Simulation summary

When YAlN2 (P3m1, trigonal) (+1.5% biaxial strain parallel to (0001)) is calculated with MACE-MPA-0+D3(BJ) (machine-learned potential), the volume per atom is 14.3 A^3/atom.
When Rb2Sn2O3 (R-3m, rhombohedral) is calculated with DFT-r2SCAN, the electron effective mass m* is 0.47 m0.
We ran rev-vdW-DF2 on InAlN2 (R-3m, rhombohedral) and found that its volume per atom is 10.8 A^3/atom.
We ran DFT-r2SCAN on ThFe2Ge2 (I4/mmm, tetragonal) and found that its formation energy is -0.42 eV per atom.
When double perovskite Ba2LuNbO6 is calculated with DFT-r2SCAN, the ε_∞ is 4.54, the frequency of the lowest Γ-point optical mode is -28 cm^-1 and the highest optical phonon frequency for q → 0 including the nonanalytic term is 805 cm^-1.
We ran DFT-r2SCAN on Ba2TiSnO6 (Pmm2) and found that its calculated smallest direct gap is 3.142 eV.
When CsYZnTe3 (R3m, rhombohedral) is calculated with an optimally tuned hybrid (PBE-based, with a spin-orbit correction), the calculated E_g,dir − E_g,fund (OT hybrid functional) is 0.12 eV.
When Be3Al2Si5C8 (R3m, rhombohedral) is calculated with DFT (LDA), the formation energy is -0.20 eV per atom.